Calculated properties

Calculations on Tl2ReCl5F (I4mm) with r2SCAN+rVV10 yield a largest spin moment within a sphere of 1.32 μB.

With r2SCAN+rVV10, we obtain for MgAs2Te4 (R-3m) an electrons per atom (filled shells, As 4s) of 1.9, a band centre from the valence band top (filled shells, As 4s) of -10.59 eV, an electrons per atom (filled shells, As 4p) of 2.9, a band centre from the valence band top (filled shells, As 4p) of -4.12 eV, an electrons per atom (filled shells, Te 5s) of 1.9 and a band centre from the valence band top (filled shells, Te 5s) of -10.95 eV.

With r2SCAN meta-GGA, we obtain for YScMgZn (P4mm) a formation energy of -0.23 eV/atom.

With r2SCAN meta-GGA, we obtain for the 99Ru Mössbauer resonance in Sc2Fe3Ru (P63/mmc) an isomer shift against Ru metal (Ru) of 0.13 mm/s, a quadrupole coupling (Ru) of -0.45 mm/s, a field gradient Vzz (Ru) of -5.83 ×10²¹ V/m² and a field gradient's asymmetry (Ru) of 0.00.

Calculations on SrLa5N6 (C2/m) with r2SCAN meta-GGA yield a states at the Fermi level of 0.77 per eV per atom.

With r2SCAN+D3(BJ), we obtain for HBr phase III (Cmc21) (+2.4% biaxial strain in the (001) plane, other dimensions held) a calculated smallest direct gap of 5.290 eV.

Calculations on AuGaS2 (R-3m) with r2SCAN meta-GGA yield an energy above hull of 55 meV/atom, a cohesive energy of 3.54 eV/atom, a density of 6.81 g/cm³ and a formation energy with spin-orbit coupling of -0.485 eV/atom.

With DFT (PBEsol), we obtain for Ta8Sn (I4/mmm) a volume of 18.1 Å³/atom.

Calculations on BaBi2Al2O7 (R32) (+1.5% biaxial strain in the (0001) plane) with HSE06 hybrid DFT yield a volume of 18.2 Å³/atom.

With r2SCAN meta-GGA, we obtain for FeV2Se4 (Cm) (at 300 K) a cubic forces at classical thermal displacements percent of harmonic of 18, a four phonon percent of heat carrying phonons scattering of 7 and a tunnelling percent of conductivity of 5.

With r2SCAN+rVV10, we obtain for ordered PuI0.5Br1.5 (C2/m) a volume of 33.0 Å³/atom.

With r2SCAN meta-GGA, we obtain for Tl3AgF6 (C2/m) an electron effective mass of 4.60 m_e.

With r2SCAN+rVV10 shifted to the HSE06 gap, we obtain for C4H10N2S (P21/c) an onset of direct absorption at 1 per μm of 5.12 eV, a calculated onset above band gap of 0.08 eV, an onset of direct absorption at 10 per μm of 5.30 eV, a direct absorption at 589 nm of 0.00 per μm and an efficiency of an ideal solar cell 0.5 μm thick by direct absorption of 0.0 %.

Calculations on C14H16FeN2O6 (P21/c) with r2SCAN+rVV10 yield a magnetisation of 0.13 T.

Calculations on CaRhTeO6 (P312) with HSE06 hybrid DFT yield a calculated band gap of 1.67 eV.

With optPBE-vdW, we obtain for Zr2Ti2W3N7 (R3m) a calculated band gap of 0.00 eV.

With HSE06 hybrid DFT, we obtain for GeSe glass (atomic ratio Ge:Se = 38:62) (remark: a learned potential made the glass) a calculated gap without tail states of 2.070 eV.

With r2SCAN+rVV10, we obtain for C10H8O4 (C2/c) a mean Bader charge (C) of 0.30 e, a mean Bader charge (H) of 0.24 e and a mean Bader charge (O) of -1.24 e.

With r2SCAN meta-GGA, we obtain for Sr4ScO5 (C2/m) a density of 4.19 g/cm³, an energy above competing phases of 72 meV/atom, a cohesive energy of 5.53 eV/atom and a states at Fermi level of 0.07 per eV per atom.

With r2SCAN meta-GGA, we obtain for the N 1s core level of MoN (P63/mmc) (reference: TiN, in space group 225) a binding energy from the Fermi level of 398.14 eV, a binding energy shift of 0.97 eV, an initial state part of the shift of 1.12 eV and a screening part of the shift of -0.15 eV.

Calculations on CeOs4B4(001) surface (P42/n) (terminated by Os2B2 over Ce) with r2SCAN meta-GGA yield an outer atoms move out from slab middle (Os) of -0.18 Å and an outer atoms move out from slab middle (B) of -0.16 Å.

With r2SCAN+rVV10 with HSE06 band edges, we obtain for substitutional Cr on the In site (CrIn) in InAsS4 (I-4) (remark: further charges may be stable) a unpaired electrons (charge +2) of 1, a unpaired electrons (charge +1) of 2, a unpaired electrons (charge 0) of 3, a unpaired electrons (charge -1) of 4 and a unpaired electrons (charge -3) of 0.00.

With PET-OMat-S (machine-learned potential), we obtain for MoSi2 (Cmcm) a formation energy of -0.27 eV/atom. In experiments on MoSi2 (I4/mmm), the formation enthalpy is -131.4 kJ/mol (298 K).

Calculations on K3Hg4 (Immm) with r2SCAN meta-GGA yield an electrons per atom (filled shells, K 3p) of 6.0, a band centre from the Fermi level (filled shells, K 3p) of -15.58 eV, an electrons per atom (filled shells, Hg 5d) of 10 and a band centre from the Fermi level (filled shells, Hg 5d) of -7.63 eV.

Calculations on YScNb2Ge2 (P4mm) with r2SCAN meta-GGA yield a calculated band gap of 0.00 eV.

With PET-OMat-S (machine-learned potential), we obtain for W2IrNi (P4/mmm) (remark: without LO-TO splitting) a highest zone-center phonon of 207 cm-1.

With r2SCAN meta-GGA, we obtain for Ba2Pb2Cu2TaO8Cl (P4/mmm) a nearest neighbours (Ta–O) of 1.96 Å, a nearest neighbours (Cu–O) of 1.99 Å, a nearest neighbours (Pb–O) of 2.45 Å, a nearest neighbours (Ba–O) of 2.83 Å and a nearest neighbours (Pb–Cl) of 3.37 Å.

With optB88-vdW, we obtain for Nb2Te (P4/nmm) a volume of 22.6 Å³/atom.

Calculations on Hf2NiPd3Al2 (P3m1) with r2SCAN meta-GGA (remark: metallic, and in good metals electrons carry most of the heat) yield a bulk over shear modulus of 2.76, a longitudinal sound speed of 4.93 km/s, a transverse sound speed of 2.44 km/s, a mean sound speed of 2.74 km/s, a Debye temperature of 322 K and a minimum lattice thermal conductivity of 0.85 W/(m K).

With r2SCAN meta-GGA, we obtain for Sc2RhGa2 (C2/m) a unscreened plasma energy of free electrons of 3.78 eV, a least unscreened plasma energy over polarisations of 1.79 eV, a lowest plasmon of 14.52 eV, a plasmonic quality −ε1/ε2 at 633 nm of 0.25, a sunlight absorbed by an opaque piece of 42 % and a daylight through a 10 nm film of 31 %.

Calculations on Ca2LaSe3 (Immm) with r2SCAN+rVV10 yield a mean Bader charge (Ca) of 1.45 e, a mean Bader charge (La) of 1.64 e and a mean Bader charge (Se) of -1.52 e.

Calculations on a Li interstitial (Li_i) in MgSeO4 (Pnma) (in equilibrium with the phases into which the crystal would decompose) with r2SCAN with HSE06 band edges (remark: further charges may be stable) yield a formation energy with Fermi level in mid gap of 0.40 eV.